Simulation summary

Y2RhZn (P21/m, #11)
functional: DFT (r2SCAN)
reflectivity at 450 nm: 48 %
reflectivity at 550 nm: 48 %
reflectivity at 633 nm: 55 %
reflectivity at 650 nm: 56 %

Ca2InGa3Al4 (P-4m2, #115)
functional: DFT (r2SCAN)
reflectivity at 450 nm: 64 %
reflectivity at 550 nm: 58 %
reflectivity at 633 nm: 59 %
reflectivity at 650 nm: 59 %